[r2SCAN meta-GGA] BaLaAu2Sn2 (P-3m1): bulk modulus (K) = 49.6 GPa
[DFT-LDA] Li2TeBr6 (R-3): harmonic mean of the directional hole effective masses = 1.115 mₑ, polycrystalline shear modulus in the Voigt-Reuss-Hill approximation = 15.00 GPa, VRH-averaged elastic modulus E = 38.22 GPa, second-order elastic constant C11 = 54.24 GPa, second-order elastic constant C12 = 16.34 GPa, second-order elastic constant C13 = 17.96 GPa
[HSE06 hybrid DFT] CuAu-I ordered InGaAs2 (P-4m2), S-Si pair (S_As–Si_In), ordered alloy structure: binding energy (S_As^• + Si_In^• ⇌ (S_As-Si_In)^••, energy released on pairing) = -0.65 eV
[r2SCAN meta-GGA] Ca3AuZn2 (P4/mmm): wavelength at the reflectance minimum = 530 nm, minimum reflectance of the dip = 41 %
[r2SCAN meta-GGA] MgSc2HfO6 (R3): ε(0) = 16.6
[r2SCAN with HSE06 band edges] luzonite-type Ga3AlAs4, As vacancy, under the most favorable growth conditions for the defect: E_f(q = +3, E_F = E_VBM) = 2.06 eV, E_f(q = +2, E_F = E_VBM) = 2.26 eV, E_f(q = +1, E_F = E_VBM) = 2.23 eV, E_f(q = 0, E_F = E_VBM) = 3.02 eV, E_f(q = -1, E_F = E_VBM) = 3.84 eV, E_f(q = -2, E_F = E_VBM) = 5.32 eV
[r2SCAN meta-GGA] NiOsO4 (Cmmm), (010) surface: surface formation energy = 0.70 J m⁻²
[r2SCAN meta-GGA] Y5S7 (C2/m): weighted surface energy of the Wulff shape = 0.69 J m⁻², dominant facet family's share of the equilibrium crystal shape (ECS) area = 54 %, equilibrium morphology flatness = 1.084, degree of elongation of the equilibrium particle shape = 1.02, Wulff crystal sphericity = 0.87, formation energy E_f of 5 nm NPs = -2.259 eV atom⁻¹